crystal & space group & method & remark & mixing enthalpy with respect to Fm-3m ZnO$_{2}$ and Fm-3m ZnSe$_{2}$ [meV/atom] \\
\hline
Zn$_{2}$SeO$_{3}$ & Pn-3m & MACE-MPA-0 (machine-learned potential) & doubtful: the cell and its end members may not have kept one structure & 150.9 \\